Computed values

Calculations on Ag₂GeTe₃ [Cmc2₁, orthorhombic] with r2SCAN yield a cell volume V (Z = 4) of 753.7 Å³.
With r2SCAN+rVV10, we obtain for K3BaVS5 [P63mc] a unit-cell volume of 599.6 Å³ and a number of formula units Z of 2.
Calculations on Ti₁₂CO₃N₂ [Cmm2, orthorhombic] with PBEsol yield a conventional cell volume (Z = 2) of 435.7 Å³.
Calculations on GaInAsBi [R3m, rhombohedral] with PBE yield a cell volume (hexagonal axes) of 377.9 Å³, a number of atoms in the cell of 12 and a volume per atom of 31.49 Å³.
With MS0, we obtain for BaPtTeS6 [P-31m] a unit cell volume (Z = 2) of 484.0 Å³.
With r2SCAN, we obtain for CaNiN2 [Amm2] a unit-cell volume (Z = 2) of 93.68 Å³.
Calculations on L12 GaNi₃ with RPBE yield a conventional cell volume of 47.30 Å³, a number of atoms in the cell of 4 and a volume per atom of 11.82 Å³.
Calculations on DyLa₂Cs₃Se₆ [C2/m, monoclinic] with r2SCAN+rVV10 yield a unit-cell volume of 825.6 Å³ and a number of formula units Z of 2.
Calculations on SiH₃F (fluorosilane) [P2₁/c, monoclinic] with revPBE+D3 yield a volume of the conventional unit cell of 262.0 Å³, a number of formula units Z of 4 and a volume per atom of 13.10 Å³.
With r2SCAN+rVV10, we obtain for Zn₅Sb₂Br₄ [P321, trigonal] a unit-cell volume (Z = 1) of 384.0 Å³.
With r2SCAN, we obtain for CaS₃ (calcium trisulfide) [P4̄2₁m, tetragonal] a unit-cell volume (8 atoms) of 164.3 Å³ and a volume per atom of 20.54 Å³.
Calculations on GaCo₇MgLu₃ [R3m, rhombohedral] with r2SCAN yield a unit-cell volume (hexagonal axes) of 531.4 Å³ and a number of formula units Z of 3.
With PBEsol, we obtain for Co₆RhRu₃ [P3m1, trigonal] (remark: doubtful) a unit cell volume (10 atoms) of 117.2 Å³ and a volume per atom of 11.72 Å³.
Calculations on Au₆La₅Sr [Cmmm, orthorhombic] with r2SCAN yield a volume of the unit cell of 647.1 Å³ and a number of atoms in the cell of 24.
Calculations on As₂S₃ (arsenic trisulfide) [C2, monoclinic] with SevenNet-l3i5+D3(BJ) (machine-learned potential) yield a cell volume of 224.0 Å³ and a number of atoms in the cell of 10.
Calculations on Ga₃SiAsTeSe₂ [P3m1, trigonal] with vdW-DF3-opt2 yield a cell volume of 204.8 Å³ and a number of atoms in the cell of 8.
Calculations on HgCd₂S₃ [Imm2, orthorhombic] with Stillinger-Weber (force field) yield a volume of the unit cell of 299.2 Å³ and a number of atoms in the cell of 12.
With MACE-MPA-0 (machine-learned potential), we obtain for CdPt₅P [P4/mmm, tetragonal] a unit cell volume of 112.1 Å³, a number of formula units Z of 1 and a volume per atom of 16.02 Å³.
Calculations on cubic perovskite cesium lead fluoride with MACE-MPA-0 (machine-learned potential) yield a cell volume V of 118.3 Å³ and a number of atoms in the cell of 5.
Calculations on NbTaO₅ [Pm, monoclinic] with PBEsol yield a unit cell volume of 96.41 Å³ and a number of atoms in the cell of 7.
Calculations on CoCr₂ [Fd3̄m, cubic] with PBEsol yield a conventional cell volume of 266.0 Å³ and a number of formula units Z of 8.
Calculations on Sn₂Pb₃S₃Se₂ [R3m, rhombohedral] with PBEsol yield a volume of the unit cell (hexagonal axes, 30 atoms) of 777.4 Å³ and a volume per atom of 25.91 Å³.
Calculations on Ga₆Ag₂SrBa [Amm2, orthorhombic] with r2SCAN yield a volume of the unit cell of 443.0 Å³ and a number of formula units Z of 2.
Calculations on SnInSc₄C₂ [P6̄m2, hexagonal] with r2SCAN yield a unit cell volume (8 atoms) of 147.1 Å³.
With HSE06+D3, we obtain for SnGeO₃ [P2₁/c, monoclinic] a conventional cell volume of 248.0 Å³ and a number of atoms in the cell of 20.
Calculations on BeZn2CdSe4 [P-42m] with r2SCAN yield a volume of the unit cell of 181.0 Å³, a number of atoms in the cell of 8 and a volume per atom of 22.63 Å³.
Calculations on Cu₄W [C2/m, monoclinic] with PET-OMat-S (machine-learned potential) yield a unit cell volume (10 atoms) of 130.5 Å³.
Calculations on monoclinic KO₃Cl with r2SCAN yield a unit-cell volume (Z = 2) of 168.7 Å³.
Calculations on Sr₂CO₃F₂ [Cm, monoclinic] with r2SCAN yield a volume of the conventional unit cell (16 atoms) of 231.5 Å³.
With r2SCAN+rVV10, we obtain for Sn₂AuInNi₂ [P4̄m2, tetragonal] a unit cell volume (6 atoms) of 111.3 Å³.
With PBEsol, we obtain for ScPtPdIn [Imm2] a volume of the unit cell of 136.8 Å³ and a number of formula units Z of 2.
Calculations on AgBSi [P6₃/mmc, hexagonal] with PBE yield a unit-cell volume of 86.86 Å³ and a number of atoms in the cell of 6.